Computed values

With r2SCAN with spin–orbit coupling, we obtain for conduction-band electrons in Zn2SnS4 [No. 121] a Seebeck coefficient α for a doping density of 1e+18/cm³ at 900 K of -498 uV/K, a Seebeck coefficient α for a doping density of 1e+19/cm³ at 900 K of -305 uV/K, a Seebeck coefficient α for a doping density of 1e+20/cm³ at 900 K of -148 uV/K and a Seebeck coefficient α for a doping density of 1e+21/cm³ at 900 K of -95 uV/K. Calculations on conduction-band electrons in LaMgGa [No. 189] with r2SCAN with spin–orbit coupling (remark: The undoped crystal's own electrons and holes change the coefficient by 10 μV/K or more up to 10²¹ per cm³ at 300 K, up to 10²¹ at 600 K and up to 10²¹ at 900 K, and the second set's often at heavier doping and lower temperature too. Those values hang on the overlap, and on giving electrons and holes the same relaxation time. r2SCAN can close a real gap. HSE06 gives these bands no gap) yield a Seebeck coefficient α for a doping density of 1e+18/cm³ at 900 K of -9 uV/K, a Seebeck coefficient α for a doping density of 1e+19/cm³ at 900 K of -10 uV/K, a Seebeck coefficient α for a doping density of 1e+20/cm³ at 900 K of -17 uV/K and a Seebeck coefficient α for a doping density of 1e+21/cm³ at 900 K of -60 uV/K. With HSE06 with spin–orbit coupling, we obtain for holes in Sr2MgH6 [P-3m1] a Seebeck coefficient α for a doping density of 1e+18/cm³ at 900 K of 726 uV/K, a Seebeck coefficient α for a doping density of 1e+19/cm³ at 900 K of 528 uV/K, a Seebeck coefficient α for a doping density of 1e+20/cm³ at 900 K of 330 uV/K and a Seebeck coefficient α for a doping density of 1e+21/cm³ at 900 K of 139 uV/K. With r2SCAN with spin–orbit coupling, we obtain for conduction-band electrons in Sr2SnBiP [No. 11] (remark: The undoped crystal's own electrons and holes change the coefficient by 10 μV/K or more up to 10¹⁸ per cm³ at 600 K and up to 10¹⁹ at 900 K, and the second set's often at heavier doping and lower temperature too. Those values hang on the gap, and on giving electrons and holes the same relaxation time. r2SCAN usually makes a gap too narrow. HSE06 gives these bands a gap of 0.40 eV) a Seebeck coefficient α for a doping density of 1e+18/cm³ at 900 K of -194 uV/K, a Seebeck coefficient α for a doping density of 1e+19/cm³ at 900 K of -220 uV/K, a Seebeck coefficient α for a doping density of 1e+20/cm³ at 900 K of -137 uV/K and a Seebeck coefficient α for a doping density of 1e+21/cm³ at 900 K of -84 uV/K. Calculations on conduction-band electrons in ordered MgGeAs1.5P0.5 [No. 5] with HSE06 with spin–orbit coupling yield a Seebeck coefficient α for a doping density of 1e+18/cm³ at 900 K of -688 uV/K, a Seebeck coefficient α for a doping density of 1e+19/cm³ at 900 K of -492 uV/K, a Seebeck coefficient α for a doping density of 1e+20/cm³ at 900 K of -307 uV/K and a Seebeck coefficient α for a doping density of 1e+21/cm³ at 900 K of -145 uV/K. Calculations on holes in AgHg2InS4 [I-42m] with HSE06 with spin–orbit coupling yield a Seebeck coefficient α for a doping density of 1e+18/cm³ at 900 K of 612 uV/K, a Seebeck coefficient α for a doping density of 1e+19/cm³ at 900 K of 522 uV/K, a Seebeck coefficient α for a doping density of 1e+20/cm³ at 900 K of 328 uV/K and a Seebeck coefficient α for a doping density of 1e+21/cm³ at 900 K of 150 uV/K. With HSE06 with spin–orbit coupling, we obtain for conduction-band electrons in BaSrAuN [No. 63] a Seebeck coefficient α for a doping density of 1e+18/cm³ at 900 K of 31 uV/K, a Seebeck coefficient α for a doping density of 1e+19/cm³ at 900 K of 6 uV/K, a Seebeck coefficient α for a doping density of 1e+20/cm³ at 900 K of -138 uV/K and a Seebeck coefficient α for a doping density of 1e+21/cm³ at 900 K of -62 uV/K. Calculations on electrons in Sr2IrTaO6 [C2/m] with HSE06 with spin–orbit coupling yield a Seebeck coefficient α for a doping density of 1e+18/cm³ at 900 K of -716 uV/K, a Seebeck coefficient α for a doping density of 1e+19/cm³ at 900 K of -518 uV/K, a Seebeck coefficient α for a doping density of 1e+20/cm³ at 900 K of -320 uV/K and a Seebeck coefficient α for a doping density of 1e+21/cm³ at 900 K of -135 uV/K. With r2SCAN with spin–orbit coupling, we obtain for hole carriers in Rb2AgVS4 [No. 70] a Seebeck coefficient α for a doping density of 1e+18/cm³ at 900 K of 769 uV/K, a Seebeck coefficient α for a doping density of 1e+19/cm³ at 900 K of 572 uV/K, a Seebeck coefficient α for a doping density of 1e+20/cm³ at 900 K of 375 uV/K and a Seebeck coefficient α for a doping density of 1e+21/cm³ at 900 K of 184 uV/K. Calculations on conduction-band electrons in beta-B2O3 with HSE06 with spin–orbit coupling yield a Seebeck coefficient α for a doping density of 1e+18/cm³ at 900 K of -686 uV/K, a Seebeck coefficient α for a doping density of 1e+19/cm³ at 900 K of -490 uV/K, a Seebeck coefficient α for a doping density of 1e+20/cm³ at 900 K of -309 uV/K and a Seebeck coefficient α for a doping density of 1e+21/cm³ at 900 K of -181 uV/K. With r2SCAN with spin–orbit coupling, we obtain for holes in BaAu2 [P6/mmm] (remark: The undoped crystal's own electrons and holes change the coefficient by 10 μV/K or more up to 10²¹ per cm³ at 300 K, up to 10²¹ at 600 K and up to 10²¹ at 900 K, and the second set's often at heavier doping and lower temperature too. Those values, of which some even have their sign reversed, hang on the overlap, and on giving electrons and holes the same relaxation time. r2SCAN can close a real gap. HSE06 gives these bands no gap) a Seebeck coefficient α for a doping density of 1e+18/cm³ at 900 K of -17 uV/K, a Seebeck coefficient α for a doping density of 1e+19/cm³ at 900 K of -17 uV/K, a Seebeck coefficient α for a doping density of 1e+20/cm³ at 900 K of -17 uV/K and a Seebeck coefficient α for a doping density of 1e+21/cm³ at 900 K of -16 uV/K. With HSE06 with spin–orbit coupling, we obtain for conduction-band electrons in ThGeS [No. 139] a Seebeck coefficient α for a doping density of 1e+18/cm³ at 900 K of 57 uV/K, a Seebeck coefficient α for a doping density of 1e+19/cm³ at 900 K of 57 uV/K, a Seebeck coefficient α for a doping density of 1e+20/cm³ at 900 K of 59 uV/K and a Seebeck coefficient α for a doping density of 1e+21/cm³ at 900 K of 24 uV/K.